| compound | space group | system | method | remark | result |
|---|---|---|---|---|---|
| Bi10Mo3O24 | C2 | electron carriers | r2SCAN with spin–orbit coupling | - | Seebeck coefficient at 600 K (doping 1e+18 per cm³) -715 μV/K; Seebeck coefficient at 600 K (doping 1e+19 per cm³) -517 μV/K; Seebeck coefficient at 600 K (doping 1e+20 per cm³) -319 μV/K; Seebeck coefficient at 600 K (doping 1e+21 per cm³) -124 μV/K |
| boron arsenide (BAs) | - | diffusion of interstitial Au, zinc-blende, +1 charge state | RPA+ on r2SCAN's orbitals | this method missed its lab check | migration barrier (in all three dimensions) 0.65 eV |
| melt-quenched amorphous Si17.7O58.9Pb23.4 | - | - | r2SCAN+rVV10 | a learned potential made the glass; this method failed its lab check; its conductivities tend to be low | Allen-Feldman thermal conductivity (100 K) 0.239 W/(m K); Allen-Feldman thermal conductivity (150 K) 0.298 W/(m K); Allen-Feldman thermal conductivity (200 K) 0.340 W/(m K); Allen-Feldman thermal conductivity (250 K) 0.369 W/(m K); Allen-Feldman thermal conductivity (400 K) 0.420 W/(m K); Allen-Feldman thermal conductivity (500 K) 0.438 W/(m K) |
| aluminum nitride (AlN) | - | Mg–O complex (MgAl–ON) | DFT-HSE06 | at or just beyond a band edge in HSE06 | transition level above valence band (0/-2) 5.85 eV; transition level below conduction band (0/-2) -0.25 eV |